Crystal, Symmetry, Case, Functional, Result
triclinic CsH2N, "P1, triclinic", -, PBEsol, "frequency of the lowest Γ-point optical mode (negative values denote imaginary frequencies) 122.9 cm⁻¹; orientationally averaged electronic relative permittivity εr,∞ 2.897; isotropically averaged refractive index n(λ → ∞) 1.702"
tetragonal Co3TlAl2, "P4/mmm, tetragonal", on the lattice of Co3GeAl2, HSE06, frequency of the lowest Γ-point optical mode (negative values denote imaginary frequencies) 115.1 cm⁻¹
tetragonal HfTiNbAu, "P4mm, tetragonal", -, SOGGA11, frequency of the lowest Γ-point optical mode (negative values denote imaginary frequencies) 91.43 cm⁻¹
Fe2Co3Ge, P-3m1, -3% uniaxial strain along [0001], r2SCAN, frequency of the lowest Γ-point optical mode (negative values denote imaginary frequencies) 180.3 cm⁻¹
tetragonal Li2AgZn, "P4/mmm, tetragonal", at 6 GPa, HISS, frequency of the lowest Γ-point optical mode (negative values denote imaginary frequencies) 115.0 cm⁻¹
Pb3CdS4, R-3m, -, PET-OMAD-S (machine-learned potential), frequency of the lowest Γ-point optical mode (negative values denote imaginary frequencies) 39.71 cm⁻¹
monoclinic Cs2TeO2F4, "C2/m, monoclinic", -, PBEsol, frequency of the lowest Γ-point optical mode (negative values denote imaginary frequencies) 48.02 cm⁻¹
tetragonal BaLaRu2Ge2, "P4mm, tetragonal", -, PBEsol, frequency of the lowest Γ-point optical mode (negative values denote imaginary frequencies) 80.04 cm⁻¹; phonon-limited basal-plane resistivity at room temperature 87.41 μΩ-cm; phonon-limited resistivity along the c axis at room temperature 57.85 μΩ-cm; λep 0.366; electronic mean free path ℓ at room temperature 3.253 nm